First-principles data

[r²SCAN+rVV10] amorphous Si42Ti32Ge26 oxide (remark: a learned potential made the glass; this method failed its lab check; its conductivities tend to be low): Allen-Feldman thermal conductivity at room temperature = 0.794 W/m-K, 300 K thermal diffusivity = 0.408 mm²/s
[DFT-r2SCAN] IrMgAs in No. 62: imaginary part of the interband dielectric function at 0.5 eV = 34, imaginary part of the interband dielectric function at 0.75 eV = 25, imaginary part of the interband dielectric function at 1 eV = 17, imaginary part of the interband dielectric function at 1.25 eV = 21, imaginary part of the interband dielectric function at 1.5 eV = 23, imaginary part of the interband dielectric function at 2 eV = 13
[DFT-r2SCAN] RbOH·H2O in Cmc21: electron density-of-states effective mass = 0.45 mₑ, effective density of states in the conduction band at room temperature = 7.6e+18 cm^-3, energy offset of the second conduction band from the first = 2.58 eV, mh = 11 mₑ, density of states effective mass of holes = 22 mₑ, valence-band effective DOS at room temperature = 2.7e+21 cm^-3
[DFT-r2SCAN] Bi2AuPd8 in No. 44: imaginary part of the interband dielectric function at 0.5 eV = 113, imaginary part of the interband dielectric function at 0.75 eV = 64, imaginary part of the interband dielectric function at 1 eV = 42, imaginary part of the interband dielectric function at 1.25 eV = 32, imaginary part of the interband dielectric function at 1.5 eV = 26, imaginary part of the interband dielectric function at 2 eV = 20
[DFT-r2SCAN] InSn2S3 in Immm: electric field gradient Vzz at In = -0.21 ×10²¹ V/m², electric field gradient asymmetry η at the indium nucleus = 0.19, unsigned quadrupole coupling constant (QCC) of In = 3.91 MHz, frequency of the uppermost In NQR line = 0.649 MHz
[DFT-r2SCAN] C5H9N2O8Tb in No. 20: powder SHG coefficient = 0.24 pm/V, max. d_SHG (all polarizations parallel) = 0.33 pm/V, Miller δ = 0.075 pm/V
[HSE06 with r²SCAN's spin-orbit shift] 2D heterostructure PtTeSe/HfSeS: calculated Eg(HfSeS) = 1.41 eV, calculated Eg(PtTeSe) = 1.13 eV
[DFT-HSE06] InCoTeO6 in No. 149: electronic contribution to the dielectric constant = 4.39, refraction index = 2.10, optical birefringence = 0.213, electronic zero-frequency reflectivity R(0) = 0.125, electronic dipole polarizability = 12.6 Å³ per formula unit
[r²SCAN+D3(BJ)] SrN3Br in No. 11, on the lattice of SrN3Cl: lowest zone-center optical phonon frequency (negative if imaginary) = 86.06 cm^-1, orientationally averaged electronic relative permittivity εr,∞ = 3.412, static refractive index n(0) averaged over directions = 1.847
[DFT-r2SCAN] YPdPtSi2 in P4/nmm: mean Bader effective charge QB of Y = 1.80 e, mean Bader effective charge QB of Pd = -0.87 e, mean Bader effective charge QB of Pt = -2.40 e, mean Bader effective charge QB of Si = 0.74 e
[DFT-HSE06] KBOF2 in P21/c, S on F's site, site 4e at 0.09 0.72 0.37: charge-state transition level (3+/2+) referenced to the VBM = 0.18 eV, charge-state transition level (3+/2+) under the CBM = 7.93 eV, charge-state transition level (2+/+) referenced to the VBM = 1.32 eV, charge-state transition level (2+/+) under the CBM = 6.79 eV, charge-state transition level (+/0) referenced to the VBM = 2.55 eV, charge-state transition level (+/0) under the CBM = 5.56 eV
[DFT-r2SCAN] Zn2GeF6 in No. 162: me* (∥ ab) = 0.64 mₑ, electron effective mass along c = 0.73 mₑ
[DFT-PBEsol] Al5NiCo2Ir2 in No. 12: Ni-site bond length averaged over the 14 nearest neighbours = 2.683 Å
[DFT-r2SCAN] SixNb1−xC (x = 0.933) in No. 216, substitutionally disordered alloy: formation enthalpy = -0.2 eV atom⁻¹
[r²SCAN+rVV10] PbRb4Br6 in No. 167: electric field gradient Vzz at Pb = -1.31 ×10²¹ V/m², electric field gradient asymmetry η at the lead nucleus = 0.00, electric field gradient Vzz at Br = 9.56 ×10²¹ V/m², electric field gradient asymmetry η at the bromine nucleus = 0.28, unsigned quadrupole coupling constant (QCC) of Br = 71.4 MHz, frequency of the uppermost Br NQR line = 36.1 MHz
[r²SCAN + spin-orbit coupling] Sn3TeSeS in No. 11 (remark: The undoped crystal's own electrons and holes change the coefficient by 10 μV/K or more up to 10¹⁹ per cm³ at 600 K and up to 10¹⁹ at 900 K, and the second set's often at heavier doping and lower temperature too. Those values, of which some even have their sign reversed, hang on the gap, and on giving electrons and holes the same relaxation time. r2SCAN usually makes a gap too narrow. HSE06 gives these bands a gap of 0.54 eV): intrinsic charge-carrier density (ni, 300 K) = 6.9e+15 cm^-3, intrinsic charge-carrier density (ni, 600 K) = 8.4e+17 cm^-3, intrinsic charge-carrier density (ni, 900 K) = 5.8e+18 cm^-3